DFT results

* tetragonal TaNbN [P4/nmm, tetragonal]: r2SCAN weighted surface energy γ̄ (Wulff shape) 1.921 J/m2, proportion of the equilibrium particle surface occupied by the dominant facet type 39 %, flatness of the Wulff polyhedron 1.34, degree of elongation of the equilibrium particle shape 1, Wulff shape sphericity Ψ 0.86, energy of formation of a 5 nm nanocrystal -0.645 eV per atom
* orthorhombic MgGa₂SiN₄ [Pmn2₁, orthorhombic]: r²SCAN+rVV10 weighted surface energy γ̄ (Wulff shape) 2.30 J/m2, proportion of the equilibrium particle surface occupied by the dominant facet type 37 %, flatness of the Wulff polyhedron 1.024
* trigonal RbZr₂N₃ [P3̄m1, trigonal]: r2SCAN weighted surface energy γ̄ (Wulff shape) 0.83 J/m2, proportion of the equilibrium particle surface occupied by the dominant facet type 62 %, flatness of the Wulff polyhedron 1.71, degree of elongation of the equilibrium particle shape 1, Wulff shape sphericity Ψ 0.81, energy of formation of a 5 nm nanocrystal -1.385 eV per atom
* rhombohedral Ti₄Hg₂InC₃ [R3m, rhombohedral]: r2SCAN weighted surface energy γ̄ (Wulff shape) 0.85 J/m2, proportion of the equilibrium particle surface occupied by the dominant facet type 54 %, flatness of the Wulff polyhedron 2.54, degree of elongation of the equilibrium particle shape 1, Wulff shape sphericity Ψ 0.74, energy of formation of a 5 nm nanocrystal -0.559 eV per atom